- Zn2Cu2Ir [No. 15]: r²SCAN Drude plasma frequency 4.81 eV, v_F,rms 5.68 ×10⁵ m/s, figure of merit ρ_0λ 12.9 ×10⁻¹⁶ Ω m², lowest Drude plasma frequency 4.23 eV, maximum plasma energy ħω_p 5.36 eV, figure of merit ρλ along the optimal transport axis 11.2 ×10⁻¹⁶ Ω m²
- Al5Ni2La [No. 71]: r²SCAN Drude plasma frequency 4.84 eV, v_F,rms 6.99 ×10⁵ m/s, figure of merit ρ_0λ 15.5 ×10⁻¹⁶ Ω m², lowest Drude plasma frequency 4.34 eV, maximum plasma energy ħω_p 5.30 eV, figure of merit ρλ along the optimal transport axis 12.7 ×10⁻¹⁶ Ω m²
- Zn8Ag [No. 139]: r²SCAN Drude plasma frequency 9.30 eV, v_F,rms 12.7 ×10⁵ m/s, figure of merit ρ_0λ 7.58 ×10⁻¹⁶ Ω m², lowest Drude plasma frequency 9.03 eV, maximum plasma energy ħω_p 9.81 eV, figure of merit ρλ along the optimal transport axis 7.04 ×10⁻¹⁶ Ω m²
- Ti2CN [No. 166]: r²SCAN Drude plasma frequency 6.20 eV, v_F,rms 6.57 ×10⁵ m/s, figure of merit ρ_0λ 8.79 ×10⁻¹⁶ Ω m², lowest Drude plasma frequency 6.10 eV, maximum plasma energy ħω_p 6.25 eV, figure of merit ρλ along the optimal transport axis 8.72 ×10⁻¹⁶ Ω m²
- Cu5Pd6Mg [No. 65]: r²SCAN Drude plasma frequency 5.37 eV, v_F,rms 7.91 ×10⁵ m/s, figure of merit ρ_0λ 14.0 ×10⁻¹⁶ Ω m², lowest Drude plasma frequency 5.33 eV, maximum plasma energy ħω_p 5.41 eV, figure of merit ρλ along the optimal transport axis 13.8 ×10⁻¹⁶ Ω m²
- Ga3Hf2 [No. 43]: r²SCAN Drude plasma frequency 3.53 eV, v_F,rms 4.51 ×10⁵ m/s, figure of merit ρ_0λ 19.1 ×10⁻¹⁶ Ω m², lowest Drude plasma frequency 2.88 eV, maximum plasma energy ħω_p 4.31 eV, figure of merit ρλ along the optimal transport axis 13.4 ×10⁻¹⁶ Ω m²
- Ir5Rh5Fe2 [No. 2]: r²SCAN Drude plasma frequency 3.08 eV, v_F,rms 2.26 ×10⁵ m/s, figure of merit ρ_0λ 12.8 ×10⁻¹⁶ Ω m², lowest Drude plasma frequency 2.64 eV, maximum plasma energy ħω_p 3.39 eV, figure of merit ρλ along the optimal transport axis 11.0 ×10⁻¹⁶ Ω m²
- InY8S4 [No. 87]: r²SCAN+rVV10 Drude plasma frequency 1.88 eV, v_F,rms 2.80 ×10⁵ m/s, figure of merit ρ_0λ 43.9 ×10⁻¹⁶ Ω m², lowest Drude plasma frequency 1.59 eV, maximum plasma energy ħω_p 2.36 eV, figure of merit ρλ along the optimal transport axis 35.1 ×10⁻¹⁶ Ω m²